Within vdW-DF3-opt2, CdI2-type TiCl2 (P-3m1) is found to have a computed band gap of 0.00 eV.